First-principles data

beta-Hg3K2Ge2S8 by r2SCAN+rVV10 -> bulk modulus 25 GPa